Calculated properties

At the PBEsol+SOC level, Pd2PtCu (P4/mmm) shows a lowest ω_opt(Γ) (< 0 if imaginary) of 104.5 cm⁻¹.
According to Stillinger-Weber (force field), ordered HgS0.875Se0.125 (P3m1) has a lowest ω_opt(Γ) (< 0 if imaginary) of 19.66 cm⁻¹.
According to PBEsol, BaSnN2 (I-42d) has a lowest ω_opt(Γ) (< 0 if imaginary) of 97.27 cm⁻¹, an average high-frequency dielectric constant of 6.996 and a static refractive index n(0) averaged over directions of 2.645.
At the HISS level, MgBiO3 (R-3) (biaxially strained by +1% in the (10-10) plane) shows a lowest ω_opt(Γ) (< 0 if imaginary) of 99.49 cm⁻¹.